Calculated properties

Si5CGe4 (space group I-4)
functional: PET-MAD-S 1.6 (machine-learned potential)
volume of the conventional unit cell: 369.3 Å³
number of formula units Z: 2
volume per atom: 18.46 Å³

BaSrCd2As4O14 (space group P1)
functional: DFT (PBEsol)
cell volume (22 atoms): 312.2 Å³

BaMg2P2 (space group P-3m1)
functional: WC
unit cell volume (5 atoms): 123.2 Å³
volume per atom: 24.64 Å³

BiAuYb (space group P63mc)
functional: r²SCAN+rVV10
cell volume V (6 atoms): 151.9 Å³
volume per atom: 25.31 Å³

ZrHfSe2Te2 (space group P2/m)
functional: r²SCAN+rVV10+SOC
unit cell volume: 170.1 Å³
number of atoms in the cell: 6
volume per atom: 28.35 Å³

NiCr2Cu3O6 (space group C2/m)
functional: PBE+U
unit-cell volume (Z = 2): 274.8 Å³

ZrCo3Si2 (space group P6/mmm)
functional: HISS
unit cell volume (6 atoms): 73.58 Å³
volume per atom: 12.26 Å³

Zr7Sc20N26 (space group R-3m)
functional: r2SCAN meta-GGA
cell volume V (hexagonal axes): 1873 Å³
number of formula units Z: 3

PbCu3Nb12 (space group Fm-3)
functional: PET-MAD-S 1.6 (machine-learned potential)
unit cell volume: 1115 Å³
number of formula units Z: 4

GaScO2 (space group P21/c)
functional: r2SCAN meta-GGA
unit-cell volume (Z = 20): 1055 Å³

IrNaK2F6 (space group Fm-3m)
functional: r2SCAN meta-GGA
unit cell volume (40 atoms): 588.0 Å³

chalcopyrite AlCuTe2
functional: DFT (PBEsol)
cell volume: 430.6 Å³
number of atoms in the cell: 16
volume per atom: 26.92 Å³